{"formula": "AlSi2", "sg": "I41/amd", "xc": "r2SCAN meta-GGA", "magnetic moment [Bohr magnetons per atom]": 0.00}
{"formula": "Mg₂MnIr₅B₂", "sg": "P4/mbm, tetragonal", "xc": "r2SCAN meta-GGA", "magnetic moment [Bohr magnetons per atom]": 0.00}